PBEsol+DMFT gives CaFe2Al3 (P4/mmm) (+2.25% shear strain between [110] and [001]) a Sommerfeld coefficient of 64.32 mJ/(mol K²).
r2SCAN+U gives triclinic Li2CoW2O8 (lithium cobalt tungsten oxide) (P-1, No. 2) a 50 K vibrational entropy of 13 J/(mol K), a 100 K vibrational entropy of 51 J/(mol K), a 200 K vibrational entropy of 146 J/(mol K), a 298 K vibrational entropy of 230 J/(mol K), a 600 K vibrational entropy of 420 J/(mol K) and a 1000 K vibrational entropy of 576 J/(mol K).